Calculated properties

Compound & Symmetry & Functional & Result \\
\hline
AgNi3Sn3 & Cm & PET-OMat-S (machine-learned potential) & conventional cell volume 248.1 Å³; number of formula units Z 2 \\
TlBiS2 & R-3m & DFT (LDA) & conventional cell volume (hexagonal axes, Z = 3) 308.7 Å³; volume per atom 25.73 Å³ \\
TaNbS$_{2}$Te$_{2}$ & P3m1, #156 & optB88-vdW & conventional cell volume 144.7 Å³; number of formula units Z 1; volume per atom 24.11 Å³ \\
Sr$_{3}$MgPdO$_{6}$ & R-3c, #167 & DFT-r2SCAN & conventional cell volume (hexagonal axes) 885.7 Å³; number of formula units Z 6; volume per atom 13.42 Å³ \\
SrGa$_{2}$O$_{4}$ & P2$_{1}$, #4 & MACE-MPA-0 (machine-learned potential) & conventional cell volume 426.2 Å³; number of atoms in the cell 28 \\
BaSrCu2Ga2 & P-3m1 & SCAN+rVV10 & conventional cell volume (6 atoms) 148.3 Å³ \\
CaScSeS & R3m, #160 & HSE12s & conventional cell volume (hexagonal axes) 253.7 Å³; number of formula units Z 3; volume per atom 21.14 Å³ \\
LiEuTe & Pnma, #62 & DFT-PBE & conventional cell volume (Z = 4) 317.0 Å³; volume per atom 26.42 Å³ \\
Sc2InSe & P63/mmc & DFT-r2SCAN & conventional cell volume 180.2 Å³; number of formula units Z 2; volume per atom 22.52 Å³ \\
V$_{3}$Si$_{2}$N$_{6}$ & R3m, #160 & DFT-r2SCAN & conventional cell volume (hexagonal axes) 316.5 Å³; number of atoms in the cell 33 \\
HfIn$_{2}$N$_{3}$ & Immm, #71 & PET-OMat-S (machine-learned potential) & conventional cell volume (12 atoms) 161.5 Å³; volume per atom 13.46 Å³ \\
A15 Cr$_{3}$Pt & Pm-3n, #223 & DFT (LDA) & conventional cell volume 95.99 Å³; number of formula units Z 2 \\
KAu(IO3)4 & P-1 & DFT-r2SCAN & conventional cell volume (Z = 1) 292.3 Å³; volume per atom 16.24 Å³ \\
In$_{2}$GaN$_{3}$ & P3m1, #156 & PET-OMAD-S+D3(BJ) (machine-learned potential) & conventional cell volume 83.23 Å³; number of atoms in the cell 6 \\
ordered MgGa$_{0.5}$Al$_{0.5}$InO$_{4}$ & Cm, #8 & DFT-HSE06 & conventional cell volume (28 atoms) 313.9 Å³; volume per atom 11.21 Å³ \\
Cd$_{2}$PCl & P3m1, #156 & DFT-r2SCAN & conventional cell volume 112.2 Å³; number of formula units Z 1; volume per atom 28.05 Å³ \\
Ca$_{2}$RhCu$_{3}$Ga$_{4}$ & P-4m2, #115 & DFT-r2SCAN & conventional cell volume (Z = 1) 173.5 Å³ \\
CsCl-type NiZr & - & LAK & conventional cell volume (2 atoms) 34.27 Å³ \\
Pb2Sn2SeTe3 & R-3m & DFT-r2SCAN & conventional cell volume (hexagonal axes) 773.0 Å³; number of formula units Z 3; volume per atom 32.21 Å³ \\
Ba$_{6}$Bi$_{2}$P & P2$_{1}$/c, #14 & r2SCAN+rVV10 & conventional cell volume (Z = 2) 829.3 Å³ \\
Li2MnN2 & P-3m1 & r2SCANh & conventional cell volume (Z = 1) 40.85 Å³ \\
SrCa$_{2}$PbTe$_{4}$ & P2/m, #10 & PET-MAD-S 1.6 (machine-learned potential) & conventional cell volume 274.4 Å³; number of atoms in the cell 8; volume per atom 34.30 Å³ \\
CrFe$_{2}$As & Cmcm, #63 & DFT-r2SCAN & conventional cell volume (16 atoms) 221.1 Å³; volume per atom 13.82 Å³ \\
Bi2CuO4 & C2/c & r2SCAN+rVV10 & conventional cell volume 422.0 Å³; number of atoms in the cell 28 \\